[r2SCAN] (0 1 1)-oriented KLi2BO3 surface (space group Pnma, no. 62), K-terminated, with Li and O beneath: direction-averaged surface stress (tensile positive) = -0.1 N/m
[r2SCAN+U+rVV10] (1 0 0)-oriented K2Co(CO3)2·4H2O surface (space group P21/c, no. 14), H-terminated, with O beneath: direction-averaged surface stress (tensile positive) = 0.0 N/m